Computed values

Task: estimate the DFT-r2SCAN result for CuAu-ordered Ga0.5Al0.5As (remark: signs depend on the cell's orientation).
Answer: ions' part of the Pockels coefficient (r13) -0.69 pm/V and ions' part of the Pockels coefficient (r51) -0.75 pm/V

Task: estimate the DFT-r2SCAN result for orthorhombic Na2PdS2 in Cmc21 (remark: signs depend on the cell's orientation).
Answer: ions' part of the Pockels coefficient (r51) -0.69 pm/V, ions' part of the Pockels coefficient (r33) 2.66 pm/V, ions' part of the Pockels coefficient (r13) 0.09 pm/V, ions' part of the Pockels coefficient (r23) -1.23 pm/V and ions' part of the Pockels coefficient (r42) -0.09 pm/V

Task: estimate the DFT-r2SCAN result for wurtzite LiCl (remark: signs depend on the cell's orientation).
Answer: ions' part of the Pockels coefficient (r33) 1.32 pm/V, ions' part of the Pockels coefficient (r13) -0.50 pm/V and ions' part of the Pockels coefficient (r51) -0.41 pm/V

Q: What does DFT-r2SCAN give for orthorhombic CoAsS in Pca21 (remark: signs depend on the cell's orientation)?
A: The ions' part of the Pockels coefficient (r33) is 0.44 pm/V, the ions' part of the Pockels coefficient (r23) is -0.02 pm/V, the ions' part of the Pockels coefficient (r42) is -0.04 pm/V, the ions' part of the Pockels coefficient (r13) is 0.02 pm/V and the ions' part of the Pockels coefficient (r51) is 0.00 pm/V.

Q: What does DFT-r2SCAN give for Sm3GaO6 in Cmc21 (remark: signs depend on the cell's orientation)?
A: The ions' part of the Pockels coefficient (r33) is 1.44 pm/V, the ions' part of the Pockels coefficient (r23) is -0.92 pm/V, the ions' part of the Pockels coefficient (r51) is -0.84 pm/V, the ions' part of the Pockels coefficient (r13) is -0.69 pm/V and the ions' part of the Pockels coefficient (r42) is -0.54 pm/V.

Task: estimate the DFT-r2SCAN result for RhSbTe in P213 (remark: signs depend on the cell's orientation).
Answer: ions' part of the Pockels coefficient (r41) -0.18 pm/V

Q: What does DFT-r2SCAN give for alpha-BeSO4 (remark: signs depend on the cell's orientation)?
A: The ions' part of the Pockels coefficient (r63) is -0.07 pm/V, the ions' part of the Pockels coefficient (r41) is -0.03 pm/V, the ions' part of the Pockels coefficient (r13) is -0.24 pm/V and the ions' part of the Pockels coefficient (r51) is -0.14 pm/V.

Task: estimate the DFT-r2SCAN result for tetragonal ordered Mg0.5Cd0.5S in P-4m2 (remark: signs depend on the cell's orientation).
Answer: ions' part of the Pockels coefficient (r51) 0.54 pm/V and ions' part of the Pockels coefficient (r13) 0.39 pm/V

Task: estimate the r²SCAN and r²SCAN+rVV10 result for monoclinic AgMgGaSe3 in Cm (remark: signs depend on the cell's orientation).
Answer: ions' part of the Pockels coefficient (r11) 0.77 pm/V, ions' part of the Pockels coefficient (r31) -0.50 pm/V, ions' part of the Pockels coefficient (r53) -0.46 pm/V, ions' part of the Pockels coefficient (r33) 0.16 pm/V, ions' part of the Pockels coefficient (r51) -0.01 pm/V and ions' part of the Pockels coefficient (r62) 0.26 pm/V

Q: What does r²SCAN and r²SCAN+rVV10 give for In2Te2Se in I41md (remark: signs depend on the cell's orientation)?
A: The ions' part of the Pockels coefficient (r33) is -0.68 pm/V, the ions' part of the Pockels coefficient (r13) is 0.62 pm/V and the ions' part of the Pockels coefficient (r51) is -0.93 pm/V.

Q: What does DFT-r2SCAN give for orthorhombic Ti2Sn3O10 in Cmm2 (remark: signs depend on the cell's orientation)?
A: The ions' part of the Pockels coefficient (r42) is 4.92 pm/V, the ions' part of the Pockels coefficient (r51) is -1.04 pm/V, the ions' part of the Pockels coefficient (r23) is -0.94 pm/V, the ions' part of the Pockels coefficient (r13) is 0.34 pm/V and the ions' part of the Pockels coefficient (r33) is -0.31 pm/V.

Task: estimate the DFT-r2SCAN result for CsCd(NO2)3 in R3 (remark: signs depend on the cell's orientation).
Answer: ions' part of the Pockels coefficient (r33) -0.16 pm/V, ions' part of the Pockels coefficient (r11) -0.59 pm/V, ions' part of the Pockels coefficient (r13) -0.34 pm/V, ions' part of the Pockels coefficient (r41) -0.51 pm/V, ions' part of the Pockels coefficient (r51) -0.49 pm/V and ions' part of the Pockels coefficient (r22) 0.22 pm/V